Computed values

GGA-PBEsol gives Ni5S8 (100) in F-43m (non-spin-polarized) a surface energy of 0.5 J/m².